Computed values

Compound, Symmetry, Theory, Result
Pt₃CuGa₈, "Pm-3m, #221", DFT (r2SCAN), volumetric mass density 9.84 g cm⁻³; E_hull (compound itself excluded from the hull) 6 meV/atom; energy of cohesion 4.13 eV atom⁻¹; DOS at E_F 0.34 per eV per atom
GaAl₂As₃, "I-4m2, #119", GW (G0W0 from PBE), calculated E_g^dir 2.086 eV